Calculated properties

Task: estimate the r2SCAN result for Fe3Co2Ni3 (Immm).
Answer: states at the Fermi level 0.61 per eV per atom

Task: estimate the r2SCAN result for ScMgHf2N (P4/mmm).
Answer: states at the Fermi level 0.45 per eV per atom

Q: What does r2SCAN give for Y2ScRu (Pnma)?
A: The states at the Fermi level is 0.55 per eV per atom.

Task: estimate the r2SCAN result for YbBeH4 (C2/c).
Answer: states at the Fermi level 0.10 per eV per atom

Task: estimate the r2SCAN result for PdAg3Zn4 (Pmna).
Answer: states at the Fermi level 0.26 per eV per atom

Task: estimate the r2SCAN result for Zr3IrAu2Al3 (P-62m).
Answer: states at the Fermi level 0.46 per eV per atom

Q: What does r2SCAN give for Sc6As3PS2 (C2/m)?
A: The states at the Fermi level is 0.29 per eV per atom.

Task: estimate the r2SCAN result for YTiB4 (P6/mmm).
Answer: states at the Fermi level 0.24 per eV per atom

Q: What does r2SCAN give for ScNi4Al3 (R-3m)?
A: The states at the Fermi level is 0.43 per eV per atom.

Task: estimate the r2SCAN+rVV10 result for arsenic (As) (P-3m1).
Answer: states at the Fermi level 0.11 per eV per atom

Q: What does r2SCAN give for Ca3Cu4Zn4 (I-43m)?
A: The states at the Fermi level is 0.37 per eV per atom.

Task: estimate the r2SCAN result for FeNiP (P-62m).
Answer: states at the Fermi level 0.49 per eV per atom

Q: What does r2SCAN give for MgCoSn3 (C2/m)?
A: The states at the Fermi level is 0.36 per eV per atom.

Task: estimate the r2SCAN result for Ru2Sn13 (P-1).
Answer: states at the Fermi level 0.39 per eV per atom

Q: What does r2SCAN give for Y3Pd8In (R3m)?
A: The states at the Fermi level is 0.60 per eV per atom.

Q: What does r2SCAN give for Ca2Pd5Zn2Sb (P4/mbm)?
A: The states at the Fermi level is 0.23 per eV per atom.